crystal  space group  case  method  remark  result
SnGaSr  P63/mmc, No. 194  -  r²SCAN with spin–orbit coupling  The undoped crystal's own electrons and holes change the coefficient by 10 μV/K or more up to 10²¹ per cm³ at 300 K, up to 10²¹ at 600 K and up to 10²¹ at 900 K, and the second set's often at heavier doping and lower temperature too. Those values, of which some even have their sign reversed, hang on the overlap, and on giving electrons and holes the same relaxation time. r2SCAN can close a real gap. HSE06 gives these bands no gap  conductivity-to-relaxation-time ratio (undoped, a direction, 300 K) 52 ×10¹⁸ per Ω m s; conductivity-to-relaxation-time ratio (undoped, a direction, 600 K) 54 ×10¹⁸ per Ω m s; conductivity-to-relaxation-time ratio (undoped, a direction, 900 K) 57 ×10¹⁸ per Ω m s; ratio of c-axis electrical conductivity to relaxation time at room temperature without doping 120 ×10¹⁸ per Ω m s; ratio of c-axis electrical conductivity to relaxation time at 600 K without doping 120 ×10¹⁸ per Ω m s; ratio of c-axis electrical conductivity to relaxation time at 900 K without doping 120 ×10¹⁸ per Ω m s
MgNaSb  P4/nmm, No. 129  -  GW (G₀W₀@r²SCAN)  -  calculated direct gap Eg^dir 2.20 eV; Z_VBM 0.77; quasiparticle renormalization factor Z at the CBM 0.78; calculated energy gap including spin-orbit interaction 1.88 eV; calculated minimum direct band gap with spin-orbit coupling 2.01 eV
LaSi2  P6/mmm  (10-11) surface  r2SCAN  -  work function 3.81 eV
NpBa2LiS6  C2/m, No. 12  -  HSE06  -  calculated bandgap 0.00 eV
Cr2Cu2SbS6  C2/m  spins parallel  PBEsol  -  volume 20.7 Å^3/atom
zinc hexafluorotitanate (ZnTiF6)  R-3, No. 148  -  r2SCAN  doubtful: two programs disagree under PBEsol  a-axis lattice constant 5.146 Å
WNiP8  P-31c  -  r2SCAN  -  real part of the relative permittivity at 633 nm 8.7; imaginary part of the relative permittivity at 633 nm 22
BiTaO4 (010)/MgAl2O4 (111) junction  -  -  r²SCAN+rVV10  -  separation work 2.76 J m-2; closest atomic contact across the interface 1.69 Å; dipole-induced potential shift at the interface 1.38 eV
Mg2Co5PtB2  P4/mbm  -  r²SCAN with spin–orbit coupling  -  local orbital moment on Pt for spin quantisation along the c axis 0.119 Bohr magnetons
RhBa3As3  F-43m, No. 216  -  r2SCAN  the magnetic order is undecided  largest atomic magnetic moment 0.20 Bohr magnetons; magnetization 0.02 T; magnitude of the spin polarization at the Fermi level 89 %; ferromagnetic stabilization energy relative to the lowest competing magnetic order 2 meV per magnetic atom
Mg2HgTe3  Imm2  -  DD-r²SCANH with spin-orbit coupling  -  calculated bandgap 2.20 eV
cadmium sulfide (CdS)  P63mc, No. 186  lithium-for-cadmium substitution (Li_Cd), 2b position, fractional coordinates 1/3, 2/3, 0.83  r²SCAN+rVV10 with HSE06 band edges  -  number of singly occupied orbitals in the +1 charge state 0.00; number of singly occupied orbitals in the 0 charge state 1; number of singly occupied orbitals in the -1 charge state 0.00
Au2TbLa2As4  C2/m, No. 12  (001) surface  RPBE  -  oxygen adsorption energy calculated with the RPBE functional -0.46 eV; adsorption energy of OH calculated with the RPBE functional 0.74 eV; energy of adsorption of O minus that of OH using the Hammer–Hansen–Nørskov revised PBE (RPBE) functional -1.20 eV
tricobalt tetraselenide (Co3Se4)  P-31m, No. 162  (11-22) surface  r2SCAN  -  surface energy σ 0.67 J m-2
TaHo2LaO7  Cmcm, No. 63  -  r2SCAN  -  dNN(Ta–O) 1.98 Å; dNN(Ho–O) 2.16 Å; dNN(La–O) 2.40 Å
strontium digermanide (SrGe2)  Pnma, No. 62  neutral argon interstitial (Ar_i), 24-atom supercell  HSE06  -  calculated HOMO-LUMO gap 0.089 eV